Calculations on a thin film exposing the (100) face of K2PdS2 (ca. 9 Å thick, outermost potassium exchanged for rubidium) with hybrid DFT (HSE06) yield a calculated band gap of 0.0 eV.
Calculations on KTl3In2Cl6 (space group C2/m) with r2SCAN+rVV10 yield a calculated band gap of 2.3 eV.
Calculations on Ca2OsO6 (space group P-3) with hybrid DFT (HSE06) yield a calculated band gap of 2.0 eV.
Calculations on LiGd2AsS2 (space group Immm) with hybrid DFT (HSE06) yield a calculated band gap of 1.3 eV.
Calculations on Ba(BF4)2 (barium tetrafluoroborate) (space group C2/m) with DFT (r2SCAN) yield a calculated band gap of 9.2 eV.
With DFT (r2SCAN), we obtain for Au2AgAl (space group I4/mmm) a calculated band gap of 0.0 eV.
Calculations on C13H12N4O2S2 (space group P-1) with hybrid DFT (HSE06) yield a calculated band gap of 3.9 eV.
With HISS, we obtain for Nb2V3W3 (space group Cmmm) a calculated band gap of 0.0 eV.
Calculations on Mg2Si3Te4S4 (space group I-42m) with hybrid DFT (HSE06) yield a calculated band gap of 2.8 eV.
With hybrid DFT (HSE06), we obtain for Sr11InP9 (space group Iba2) a calculated band gap of 2.0 eV.
Calculations on Zr2Mo (space group C2/m) with hybrid DFT (HSE06) yield a calculated band gap of 0.0 eV.
With DFT (r2SCAN), we obtain for Na2S2O5 (space group P21/c) a calculated band gap of 3.9 eV.
With r2SCAN+rVV10, we obtain for Sn3(P2O7)2 (space group P-1) a calculated band gap of 3.8 eV.
With optB88-vdW, we obtain for PtTe (space group P63/mmc) a calculated band gap of 0.0 eV. As measured, PtTe (orthorhombic) has a band gap of 0 eV (a metal, no gap).
With hybrid DFT (HSE06), we obtain for CaMgSnAs2 (space group Cmc21) a calculated band gap of 1.3 eV.
Calculations on AlPO4 (aluminum phosphate) (space group Pnma) with DFT (r2SCAN) yield a calculated band gap of 6.8 eV. In the lab, AlPO4 (phase not stated) shows an optical gap of 8.1 eV.
With DFT (r2SCAN), we obtain for IrCu4Zn3 (space group Immm) a calculated band gap of 0.0 eV.
With hybrid DFT (HSE06), we obtain for CsPbCl3 (cesium lead chloride) (space group R-3c) a calculated band gap of 3.1 eV.
With hybrid DFT (HSE06), we obtain for Ba4P2S (space group Fd-3m) a calculated band gap of 1.8 eV.
With DD-RSH-CAM+SOC, we obtain for HfGeO4 (space group I41/a) (+2.4% biaxial strain in the (001) plane, other dimensions held) a calculated band gap of 7.2 eV.
Calculations on HfGeN2O (space group I4mm) with hybrid DFT (HSE06) yield a calculated band gap of 1.2 eV.
Calculations on BaSrMg2Ge2 (space group P4mm) with hybrid DFT (HSE06) yield a calculated band gap of 0.0 eV.
With hybrid DFT (HSE06), we obtain for the MoSi2-type Ti2Pd(101) surface (space group I4/mmm) (8.8-Å-thick slab) a calculated band gap of 0.0 eV.
Calculations on Sr2GaOsO6 (space group Fm-3m) with DFT (r2SCAN) yield a calculated band gap of 0.8 eV.